Computed values

Within DFT (r2SCAN), Al4PSb3 (P-43m) is found to have a cell volume V of 216.1 Å³, a number of formula units Z of 1 and a volume per atom of 27.01 Å³.

Within MACE-MPA-0 (machine-learned potential), Al2As3GaInSb (Cm) is found to have a cell volume V of 422.6 Å³, a number of formula units Z of 2 and a volume per atom of 26.41 Å³.

B3LiRh6Si (P-6m2) was studied in DFT (r2SCAN), where its cell volume V (Z = 1) equals 124.8 Å³.

ceria (CeO2) (Fm-3m) was studied in SevenNet-l3i5 (machine-learned potential), where its cell volume V (Z = 4) equals 163.2 Å³.

GaLiO8W2 (P2/c) was studied in SevenNet-0 (machine-learned potential), where its cell volume V (Z = 2) equals 271.3 Å³.

Within DFT (PBE), MgZnGe2O6 (Pmc21) is found to have a cell volume V (20 atoms) of 192.8 Å³.

Within DFT (r2SCAN), Mo2V2W (C2/m) is found to have a cell volume V (20 atoms) of 293.8 Å³ and a volume per atom of 14.69 Å³.

Within AM05, CsCu2I3 (Cmcm) is found to have a cell volume V (Z = 4) of 845.5 Å³.

ErIn2Ni9 (P4/mbm) was studied in DFT (PBE), where its cell volume V equals 324.7 Å³ and its number of atoms in the cell equals 24.

Within SevenNet-0 (machine-learned potential), CrIr6Mn (P-6m2) is found to have a cell volume V (8 atoms) of 110.5 Å³.

In4PdPt3 (Im-3m) was studied in DFT (r2SCAN), where its cell volume V equals 281.9 Å³, its number of atoms in the cell equals 16 and its volume per atom equals 17.62 Å³.

AgBaPtSr (Pmmn) was studied in DFT (PBE), where its cell volume V (8 atoms) equals 253.4 Å³ and its volume per atom equals 31.68 Å³.

Within PET-OMAD-S (machine-learned potential), O3SrTi (R3m) is found to have a cell volume V (hexagonal axes) of 177.0 Å³, a number of formula units Z of 3 and a volume per atom of 11.80 Å³.

Cd3Zn2S2Te3 (R3m) was studied in DFT (PBEsol), where its cell volume V (hexagonal axes) equals 832.9 Å³, its number of atoms in the cell equals 30 and its volume per atom equals 27.76 Å³.

C12H8Br2HgN4 (P-1) was studied in r2SCAN+rVV10, where its cell volume V equals 707.9 Å³ and its number of atoms in the cell equals 54.

Ag2LaMg (Fm-3m) was studied in PET-MAD-S 1.6 (machine-learned potential), where its cell volume V (16 atoms) equals 377.0 Å³.

TiTaWAl (F-43m) was studied in SCAN+rVV10, where its cell volume V equals 257.0 Å³ and its number of formula units Z equals 4.

Within DFT (r2SCAN), Ca2IrO4 (I4/mmm) is found to have a cell volume V (14 atoms) of 180.4 Å³ and a volume per atom of 12.89 Å³.

CdMg7S5Se3 (P3m1) was studied in DFT (r2SCAN), where its cell volume V equals 388.1 Å³ and its number of formula units Z equals 1.

Within DFT (r2SCAN), C5Mo2Si2Ta (P3m1) is found to have a cell volume V (Z = 1) of 120.0 Å³.

Cu2IrMn3Si6 (C2/m) was studied in SevenNet-0 (machine-learned potential), where its cell volume V equals 287.7 Å³ and its number of atoms in the cell equals 24.

Within DFT (r2SCAN), Mo3Nb4Ni2 (P-3m1) is found to have a cell volume V of 141.1 Å³, a number of formula units Z of 1 and a volume per atom of 15.68 Å³.

Within DFT-LDA, B20 NiSi (P213) is found to have a cell volume V of 86.57 Å³, a number of formula units Z of 4 and a volume per atom of 10.82 Å³.

TiGaSi (Cmcm) was studied in DFT (r2SCAN), where its cell volume V equals 179.3 Å³ and its number of formula units Z equals 4.

Within PET-MAD-S 1.6 (machine-learned potential), N3WY (Pmc21) is found to have a cell volume V (10 atoms) of 128.3 Å³.

Ni2Fe3GaO8 (R3m) was studied in r2SCAN+U, where its cell volume V (hexagonal axes, Z = 3) equals 443.1 Å³.

Within PBE+D3(BJ), VSnS2Se2 (P3m1) is found to have a cell volume V (Z = 1) of 127.5 Å³.

Within DFT (PBEsol), PdPtSi4 (Fdd2) is found to have a cell volume V (48 atoms) of 751.6 Å³.

Within AM05, MgCu2O3 (Pmmn) is found to have a cell volume V of 119.0 Å³ and a number of atoms in the cell of 12.

Within DFT (r2SCAN), TlLaMo2O8 (I-4) is found to have a cell volume V of 368.6 Å³, a number of formula units Z of 2 and a volume per atom of 15.36 Å³.

Within PET-OMAD-S (machine-learned potential), ordered Ge0.75Si0.25 (P-3m1) is found to have a cell volume V of 175.7 Å³, a number of atoms in the cell of 8 and a volume per atom of 21.97 Å³.

Cs2LiInCl6 (Fm-3m) was studied in r2SCANh, where its cell volume V equals 1094 Å³, its number of atoms in the cell equals 40 and its volume per atom equals 27.35 Å³.